First-principles data

InGeO3 (space group P-31m)
functional: HSE
calculated band gap: 2.7 eV

wurtzite BeSe (space group P63mc), [1-100]–[11-20] shear strain: +3%
functional: HLE16
calculated band gap: 4.3 eV
observed: unstrained BeSe (F-43m): band gap = 4.0 eV

GaAlN2 (space group P3m1), +2.4% [11-20] uniaxial strain, lateral dimensions fixed
functional: vdW-DF2
calculated band gap: 2.3 eV

LiCdTeI (space group R3m), on the lattice of LiMgTeI
functional: r²SCAN
calculated band gap: 2.0 eV